Calculated properties

| Crystal | Space group | Functional | Result |
|---|---|---|---|
| intermetallic ZrNbAl | P4/nmm, No. 129 | DFT-r2SCAN | unit cell volume 116.2 Å³; number of formula units Z 2; volume per atom 19.37 Å³ |
| intermetallic Ir<sub>3</sub>Ni<sub>2</sub>Cu | P4mm, No. 99 | DFT-PBEsol | unit cell volume 75.18 Å³; number of atoms in the cell 6 |
| Sb2WSe6 | Aea2 | DFT-PBEsol | unit cell volume (Z = 4) 948.4 Å³ |
| intermetallic BaAgBi | P6<sub>3</sub>/mmc, No. 194 | DFT-r2SCAN | cell volume V (Z = 2) 200.7 Å³ |
| Ca1 Hf1 Li1 Nb1 O6 | F-43m, No. 216 | MACE-MPA-0 (machine-learned potential) | volume of the unit cell (Z = 4) 530.8 Å³; volume per atom 13.27 Å³ |
| intermetallic Sc<sub>5</sub>AuIn<sub>4</sub> | P4/mmm, No. 123 | DFT-r2SCAN | unit cell volume (Z = 1) 218.4 Å³; volume per atom 21.84 Å³ |
| Ni<sub>2</sub>FeTaO<sub>6</sub> (nickel iron tantalum oxide) | R3, No. 146 | DFT-r2SCAN | conventional cell volume (hexagonal axes) 310.7 Å³; number of atoms in the cell 30; volume per atom 10.36 Å³ |
| Sr2Eu2Sb2O | I4/mmm | r2SCAN+rVV10 | unit cell volume (Z = 2) 407.4 Å³ |